## triclinic Sr2CoIrO6 (No. 2)
r²SCAN+U results
effective electron mass at 17° to the [11−1] direction: 1.3 m₀
effective electron mass at 20° to the [1−1−1] direction: 2.1 m₀
effective electron mass at 15° to the [1−11] direction: 3.3 m₀

## hexagonal CdSe (No. 186), Cd monovacancy, 2b position, (x, y, z) = (1/3, 2/3, 0.25), growth chemical potentials giving the defect its lowest E_form
r²SCAN+rVV10 with HSE06 band edges results
remark: further charges may be stable
formation energy at the VBM for charge state +4: 2.51 eV
formation energy at the VBM for charge state +3: 1.83 eV
formation energy at the VBM for charge state +2: 1.55 eV
formation energy at the VBM for charge state +1: 2.65 eV
formation energy at the VBM for charge state 0: 2.18 eV
formation energy at the VBM for charge state -1: 2.47 eV

## orthorhombic Ca4As3 (No. 55), As-site N, site multiplicity 8, Wyckoff letter i, coordinates 0.16, 0.18, 0.23
HSE06 results
transition level ε(2+/0) measured from the VBM: 0.31 eV
transition level ε(2+/0) measured down from the CBM: 0.82 eV

## orthorhombic AlGeI (No. 63)
r²SCAN+rVV10 results
intralayer electron effective mass: 0.22 m₀
DOS effective mass md* of the conduction band: 0.72 m₀
effective density of states in the conduction band at 300 K: 1.5e+19 cm^-3
E_CB2 − E_CB1: 0.42 eV
hole mass: 0.34 m₀
in-plane mh*: 0.24 m₀

## amorphous In0.78Ga0.22O1.5
r²SCAN+rVV10 results
remark: a learned potential made the glass
average Born effective charge of Ga: 2.97 e
average Born effective charge of In: 3.25 e
average Born effective charge of O: -2.13 e

## fcc Ar (Fm-3m)
rVV10 results
theoretical band gap: 8.35 eV
experimental value: band gap = 14.16 eV (solid, 4.2 K, exciton absorption series limit)

## triclinic C13H8CuN4O6 (No. 2)
r²SCAN+rVV10 results
DOS effective mass md* of the conduction band: 13 m₀
effective density of states in the conduction band at 300 K: 1.2e+21 cm^-3
energy offset of the next same-spin conduction band: 0.00 eV
absolute energy difference between the majority- and minority-spin conduction band edges: 0.11 eV
hole mass: 10 m₀
density of states effective mass of holes: 10 m₀

## tetragonal CsHF2, (101) surface, outermost layer a half-occupied layer of Cs, subsurface F, from the bulk band edges
r2SCAN results
E_vac − E_CBM: -0.18 eV

## tetragonal Hf2TiGa2 (No. 127)
r2SCAN results
elastic shear modulus: 86.2 GPa
E-modulus: 211 GPa
Poisson ratio (ν): 0.22
density: 9.82 g cm⁻³
incompressibility K: 128 GPa
universal anisotropy index (5G_V/GR + KV/KR − 6): 0.48

## RhSb3 (Im-3)
HSE06+D3 results
theoretical smallest direct gap: 0.37 eV

## triclinic Tc2As3 (No. 2)
r2SCAN results
average Bader volume of Tc: 14.8 Å³
average Bader volume of As: 17.7 Å³

## FeB (Cmcm)
r2SCAN results
density: 6.88 g cm⁻³
formation energy with respect to competing phases: -50 meV per atom
atomisation energy per atom: 5.68 eV atom⁻¹
electronic density of states at the Fermi level N(EF): 0.46 per eV per atom
experimental value: FeB (Pnma): density = 6.706 g/cm³ (X-ray)

## cubic ordered BaZr0.5Ti0.5O3 (No. 225), O monovacancy
r²SCAN with HSE06 band edges results
unpaired electron number in the q = +2 state: 0.00
unpaired electron number in the q = +1 state: 1

## orthorhombic ordered Sn0.75Ge0.25O2 (No. 71), electrons
PBEsol on HSE06 bands results
conductivity effective mass m*a (300 K): 0.21 m₀
b-axis conductivity mass at 300 K: 0.25 m₀
c-axis conductivity mass at 300 K: 0.27 m₀

## trigonal CrTeS (No. 156), at T = 600 K
r²SCAN+rVV10 results
median group velocity vg of the heat carriers in the direction of maximum thermal conductivity: 1.6 km s⁻¹
median heat-carrier lifetime in the most thermally conductive direction: 5.6 ps

## Na2N (Fmm2)
rev-vdW-DF2 results
theoretical band gap: 0.00 eV

## tetragonal Ag16Mg7PdSi8Se32 (No. 111)
HSEsol results
theoretical band gap including spin-orbit coupling: 0.72 eV
density: 5.05 g cm⁻³
formation energy with respect to competing phases: 46 meV per atom

## CmIn (P4/mmm)
r2SCAN results
colour parameter L*: 79
colour parameter a*: 0.00
CIELAB b* (+ yellow, − blue): 3
C*ab: 3

## C6H6N4O3Pb (P-1), C vacancy, site 2i at 0.16 0.91 0.64, in equilibrium with the phases into which the crystal would decompose
r²SCAN+rVV10 with HSE06 band edges results
remark: Its formation energy is below zero at every Fermi level, so either the crystal takes up this defect in bulk, or a competing phase that would limit it isn't listed
energy of defect formation with the Fermi level at the gap centre: -0.25 eV

## amorphous In0.38Zn0.38Al0.24O1.31
r²SCAN with HSE06's shift results
remark: a learned potential made the glass
refractive index at 633 nm: 1.972

## rhombohedral BiIn3Te6 (No. 160)
LDA results
theoretical band gap: 0.00 eV

## high-pressure cubic PdF2
HSE06 results
theoretical smallest direct gap: 3.16 eV

## Zr2IrPt3Si4 (P-4m2)
SG4 results
DOS near EF (about ±0.2 eV): 0.183 states/eV per atom

## tetragonal ScHfCu4 (No. 123)
PET-MAD-S 1.6 (machine-learned potential) results
remark: without LO-TO splitting
highest optical phonon frequency at Γ: 250 cm⁻¹